Calculated properties

| Formula | Symmetry | Case | Method | Result | experiment |
|---|---|---|---|---|---|
| sillimanite (Al₂SiO₅) | Pnma | - | r2SCAN | density 3.24 g/cm³; energy above competing phases -2 meV/atom; cohesive energy 6.46 eV/atom | density = 3.23 g/cm³ (sillimanite, specific gravity) |
| LaHI₂ | P6₃/mmc | - | r2SCAN+rVV10 | volume 29.9 Å³ per atom | - |
| LaMgBN | P4/nmm | - | PBEsol | volume 15.4 Å³ per atom | - |
| antifluorite Rb2Se | Fm-3m | +1.2% biaxial strain in the (001) plane | r2SCAN | energy relative to the unstrained cell 1.026 meV/atom; mean in-plane stress, positive in tension 0.328 GPa | - |